{"compound": "RbCrTe2", "space_group": "R3m", "method": "r2SCAN+rVV10", "remark": "the magnetic order is undecided", "net moment [μB per atom]": 0.75}